First-principles data

Calculations on Co₂NbMoS₆ (space group No. 12) with r²SCAN+rVV10 yield a unit-cell volume (80 atoms) of 1293 Å³. With r2SCAN, we obtain for PbSnS₂ (space group No. 160) a unit cell volume (hexagonal axes) of 324.3 Å³ and a number of formula units Z of 3. With HSE06, we obtain for L12 NbCo₃ (space group No. 221) a unit-cell volume (4 atoms) of 46.02 Å³. With PET-OMAD-S (machine-learned potential), we obtain for MgZnGe (space group No. 194) a cell volume of 109.9 Å³, a number of atoms in the cell of 6 and a volume per atom of 18.32 Å³. With r²SCAN+rVV10, we obtain for Na₃AgS₂ (space group No. 72) a cell volume V of 543.6 Å³ and a number of formula units Z of 4. With PBE, we obtain for MoBeB₄ (space group No. 191) a conventional cell volume (Z = 1) of 48.36 Å³. With rVV10, we obtain for Kr (space group No. 166) (remark: doubtful: two programs disagree under rVV10) a unit cell volume (hexagonal axes, 9 atoms) of 377.6 Å³ and a volume per atom of 41.95 Å³. With HSE06, we obtain for AgV₄GaC₂ (space group No. 187) a cell volume V (8 atoms) of 95.88 Å³ and a volume per atom of 11.98 Å³.